Calculated properties

Fe2Si3 [P-3m1, No. 164] by r²SCAN => interband ε_2 at 3 eV 8.0, interband ε_2 at 5 eV 8.9